Ba6IrGa (Pm) by r2SCAN meta-GGA → average QTAIM charge of Ba 0.43 e, average QTAIM charge of Ir -1.89 e, average QTAIM charge of Ga -0.70 e
FeNi2Au (Pmmm) by r2SCAN meta-GGA → average QTAIM charge of Fe 0.53 e, average QTAIM charge of Ni -0.03 e, average QTAIM charge of Au -0.47 e
Cu2Ag3Zn4 (C2/m) by r2SCAN meta-GGA → average QTAIM charge of Cu -0.06 e, average QTAIM charge of Ag -0.21 e, average QTAIM charge of Zn 0.19 e
RhPtZn6 (Pmm2) by r2SCAN meta-GGA → average QTAIM charge of Rh -0.79 e, average QTAIM charge of Pt -1.11 e, average QTAIM charge of Zn 0.32 e
Sr2LaF8 (Immm) by r2SCAN meta-GGA → average QTAIM charge of Sr 1.73 e, average QTAIM charge of La 2.40 e, average QTAIM charge of F -0.73 e
K2CdPdO4 (P2/m) by r2SCAN meta-GGA → average QTAIM charge of K 0.82 e, average QTAIM charge of Cd 1.22 e, average QTAIM charge of Pd 1.41 e, average QTAIM charge of O -1.07 e
Ti7S12 (P-1) by r2SCAN meta-GGA → average QTAIM charge of Ti 1.78 e, average QTAIM charge of S -1.04 e
MgFeV(P2O7)2 (P1) by r2SCAN+U → average QTAIM charge of Mg 1.78 e, average QTAIM charge of Fe 2.06 e, average QTAIM charge of V 2.07 e, average QTAIM charge of P 3.89 e, average QTAIM charge of O -1.53 e
Sc8PtCu2 (C2/m) by r2SCAN meta-GGA → average QTAIM charge of Sc 1.20 e, average QTAIM charge of Pt -3.65 e, average QTAIM charge of Cu -3.00 e
Zr2VNi9 (P4/mmm) by r2SCAN meta-GGA → average QTAIM charge of Zr 1.57 e, average QTAIM charge of V 1.12 e, average QTAIM charge of Ni -0.47 e
C12H17NO5S (P-1) by r2SCAN+rVV10 → average QTAIM charge of C 0.21 e, average QTAIM charge of H 0.14 e, average QTAIM charge of O -1.28 e, average QTAIM charge of N -1.14 e, average QTAIM charge of S 2.63 e
ZnInON (Pca21) by r2SCAN meta-GGA → average QTAIM charge of Zn 1.22 e, average QTAIM charge of In 1.61 e, average QTAIM charge of O -1.29 e, average QTAIM charge of N -1.55 e
SrLaZn4 (Pmmm) by r2SCAN meta-GGA → average QTAIM charge of Sr 1.35 e, average QTAIM charge of La 1.40 e, average QTAIM charge of Zn -0.69 e
DySb (Pm-3m) by r2SCAN+rVV10 → average QTAIM charge of Dy 1.50 e, average QTAIM charge of Sb -1.50 e
Zr2VPt9 (P4/mmm) by r2SCAN meta-GGA → average QTAIM charge of Zr 1.96 e, average QTAIM charge of V 1.41 e, average QTAIM charge of Pt -0.59 e
Cs3PdBr5 (P4/mbm) by r2SCAN+rVV10 → average QTAIM charge of Cs 0.84 e, average QTAIM charge of Pd 0.44 e, average QTAIM charge of Br -0.60 e
NiPt5Te12 (C2/m) by r2SCAN+rVV10 → average QTAIM charge of Ni 0.13 e, average QTAIM charge of Pt -0.44 e, average QTAIM charge of Te 0.17 e
PtSeCl (P42/mmc) by r2SCAN meta-GGA → average QTAIM charge of Pt 0.34 e, average QTAIM charge of Se 0.07 e, average QTAIM charge of Cl -0.40 e
EuIrSi3 (I4mm) by r2SCAN meta-GGA → average QTAIM charge of Eu 1.39 e, average QTAIM charge of Ir -2.35 e, average QTAIM charge of Si 0.32 e
Fr4Sb2S5 (Cm) by r2SCAN+rVV10 → average QTAIM charge of Fr 0.82 e, average QTAIM charge of Sb 1.06 e, average QTAIM charge of S -1.08 e
SrScPt2 (P4/mmm) by r2SCAN meta-GGA → average QTAIM charge of Sr 1.31 e, average QTAIM charge of Sc 1.69 e, average QTAIM charge of Pt -1.50 e
RbYbBr3 (Pnma) by r2SCAN+rVV10 → average QTAIM charge of Rb 0.85 e, average QTAIM charge of Yb 1.54 e, average QTAIM charge of Br -0.80 e
Y2AgGa3 (Cm) by r2SCAN meta-GGA → average QTAIM charge of Y 1.61 e, average QTAIM charge of Ag -0.98 e, average QTAIM charge of Ga -0.74 e
FeSi-type manganese monosilicide by r2SCAN meta-GGA → average QTAIM charge of Mn 0.19 e, average QTAIM charge of Si -0.19 e